Simulation summary

r2SCAN, from the optical spectrum predicts that Mo5Nb7 [P4/mmm, tetragonal] has a conduction-electron plasma energy of 7.36 eV.